Computed values

formula  space group  theory  result
GeSb2Te4  R3m  r²SCAN+rVV10  volume of the conventional unit cell (hexagonal axes, 21 atoms) 653.9 Å³
NbSbSe4  C2/m  r²SCAN+rVV10  conventional cell volume (Z = 2) 304.4 Å³; volume per atom 25.37 Å³
CuTa2Hf  P4/mmm  PET-OMat-S (machine-learned potential)  volume of the conventional unit cell 70.74 Å³; number of formula units Z 1
Rb4SSe  P4/mmm  TM  volume of the unit cell (6 atoms) 241.6 Å³; volume per atom 40.27 Å³